DFT results

Q: What does r²SCAN+rVV10 give for orthorhombic Ag2SbS3 (No. 44)?
A: The elastic constant (C44) is 10.9 GPa, the elastic constant (C55) is 17.1 GPa and the elastic constant (C66) is 3.6 GPa.

Q: What does DFT (r2SCAN) give for V6WMn2 (C2/m)?
A: The elastic constant (C44) is 58.8 GPa, the elastic constant (C55) is 68.5 GPa, the elastic constant (C66) is 54.5 GPa, the elastic constant (C15) is 30.8 GPa, the elastic constant (C25) is 5.0 GPa and the elastic constant (C35) is -32.8 GPa.

Q: What does DFT (r2SCAN) give for monoclinic manganese chromium vanadium selenide MnCrVSe4 (No. 8)?
A: The elastic constant (C44) is 32.0 GPa, the elastic constant (C55) is 34.3 GPa, the elastic constant (C66) is 35.2 GPa, the elastic constant (C15) is -2.6 GPa, the elastic constant (C25) is 2.9 GPa and the elastic constant (C35) is 5.8 GPa.

Q: What does DFT (r2SCAN) give for LaSbO4 (P21/c)?
A: The elastic constant (C11) is 143 GPa, the elastic constant (C12) is 57.4 GPa, the elastic constant (C13) is 77.7 GPa, the elastic constant (C22) is 148 GPa, the elastic constant (C23) is 65.8 GPa and the elastic constant (C33) is 198 GPa.

Q: What does DFT (r2SCAN) give for cubic manganese nickel ruthenium silicide MnNiRuSi (No. 216)?
A: The elastic constant (C11) is 302 GPa, the elastic constant (C12) is 178 GPa and the elastic constant (C44) is 118 GPa.

Task: estimate the DFT (r2SCAN) result for orthorhombic yttrium indium carbide Y3InC3 (No. 51).
Answer: elastic constant (C44) 52.5 GPa, elastic constant (C55) 52.0 GPa and elastic constant (C66) 47.8 GPa

Q: What does DFT (r2SCAN) give for Cu2InAlSe2S2 (P1)?
A: The elastic constant (C45) is 0.0 GPa, the elastic constant (C46) is -0.6 GPa and the elastic constant (C56) is 0.8 GPa.

Q: What does DFT (r2SCAN) give for Gd5Y11O24 (P1)?
A: The elastic constant (C24) is 0.1 GPa, the elastic constant (C25) is 0.3 GPa, the elastic constant (C26) is -9.3 GPa, the elastic constant (C34) is -0.2 GPa, the elastic constant (C35) is 0.3 GPa and the elastic constant (C36) is 9.1 GPa.

Q: What does DFT (r2SCAN) give for tetragonal intermetallic Y4ScAu5 (No. 123)?
A: The elastic constant (C11) is 142 GPa, the elastic constant (C12) is 75.8 GPa, the elastic constant (C13) is 75.6 GPa, the elastic constant (C33) is 149 GPa, the elastic constant (C44) is 36.2 GPa and the elastic constant (C66) is 37.7 GPa.

Q: What does DFT (r2SCAN) give for monoclinic intermetallic CaGaAl (No. 12)?
A: The elastic constant (C11) is 113 GPa, the elastic constant (C12) is 22.7 GPa, the elastic constant (C13) is 28.2 GPa, the elastic constant (C22) is 113 GPa, the elastic constant (C23) is 42.4 GPa and the elastic constant (C33) is 94.8 GPa.

Q: What does DFT (r2SCAN) give for TiCrRh6 (P4/mmm)?
A: The elastic constant (C11) is 457 GPa, the elastic constant (C12) is 96.8 GPa, the elastic constant (C13) is 177 GPa, the elastic constant (C33) is 374 GPa, the elastic constant (C44) is 180 GPa and the elastic constant (C66) is 99.3 GPa.

Q: What does r²SCAN+rVV10 give for orthorhombic strontium bismuth indium sulfide Sr2BiInS5 (No. 36)?
A: The elastic constant (C11) is 105 GPa, the elastic constant (C12) is 28.4 GPa, the elastic constant (C13) is 38.8 GPa, the elastic constant (C22) is 68.3 GPa, the elastic constant (C23) is 37.6 GPa and the elastic constant (C33) is 69.7 GPa.